[optB86b-vdW] PbSnS2 (Amm2): average electron effective mass = 0.21 m₀
[r2SCAN+rVV10] monoclinic K₂ThI₄Br₂ (C2/m, monoclinic): average electron effective mass = 12.00 m₀
[DFT (r2SCAN)] half-Heusler TiIrAs: average electron effective mass = 0.45 m₀
[DFT (r2SCAN)] orthorhombic La₂TiGeO₇ (Cmc2₁, orthorhombic), +1.5% [001]/[100] shear strain: average electron effective mass = 2.98 m₀
[DFT (r2SCAN)] tetragonal AuAlSe₂ (I4̄2d, tetragonal): average electron effective mass = 0.09 m₀
[r2SCAN+D3(BJ)] triclinic Sn₂SiGeS₄Se₄ (P1, triclinic): average electron effective mass = 0.51 m₀
[DFT (PBEsol)] orthorhombic Li₂HgGeS₂Se₂ (Fmm2, orthorhombic), biaxially strained by -2% in the (001) plane: average electron effective mass = 0.17 m₀
[DFT (PBEsol)] monoclinic Zn₂MoO₄ (C2/c, monoclinic), under uniaxial strain of -1.2% in the [010] direction (remark: doubtful): average electron effective mass = 0.43 m₀
[DFT (PBEsol)] orthorhombic KRbAg₂O₄ (Amm2, orthorhombic): average electron effective mass = 1.27 m₀
[DFT (r2SCAN)] monoclinic K₂HgF₅ (C2/c, monoclinic): average electron effective mass = 24.00 m₀
[DFT (r2SCAN)] monoclinic Al₃Ga₅C₆ (Pm, monoclinic): average electron effective mass = 0.25 m₀
[DFT (r2SCAN)] rhombohedral Mg₄SnGe (R3̄m, rhombohedral): average electron effective mass = 0.28 m₀
[DFT (r2SCAN)] monoclinic RbGd(SeO₄)₂ (C2/m, monoclinic): average electron effective mass = 0.73 m₀
[HISS] LiTlCl4 (C2/m), sheet, 1 layer: average electron effective mass = 0.61 m₀
[r2SCAN+rVV10] orthorhombic Li₃IBr₂ (Imm2, orthorhombic): average electron effective mass = 0.40 m₀
[r2SCAN+rVV10] P (Amm2): average electron effective mass = 0.54 m₀ [observed: P (black phosphorus, Cmce): electron mass = 0.291 m_e (single crystal, cyclotron mass, field perpendicular to ac plane, 1.3-3.2 meV, cyclotron resonance)]
[DFT (LDA)] LiZrIrSi (F-43m): average electron effective mass = 0.43 m₀
[r2SCAN+U+rVV10] tetragonal Fr₃Mn₂Cl₇ (I4/mmm, tetragonal): average electron effective mass = 0.44 m₀
[r2SCAN+U+rVV10] rhombohedral VI₂ (R3̄m, rhombohedral): average electron effective mass = 2.90 m₀
[DFT (r2SCAN)] Mg4Zn3O7 (R-3m), at 8 GPa: average electron effective mass = 0.38 m₀
[HSE06+D3] TeSe2 (C2), sheet, 5 layers: average electron effective mass = 0.54 m₀
[r2SCAN+rVV10] tetragonal Si₅H₈Cl₄ (I4̄, tetragonal): average electron effective mass = 0.60 m₀
[DFT (r2SCAN)] monoclinic Bi₂CuTiO₆ (P2₁/c, monoclinic): average electron effective mass = 18.00 m₀
[DFT (r2SCAN)] La3AgSnS7 (P63): average electron effective mass = 1.40 m₀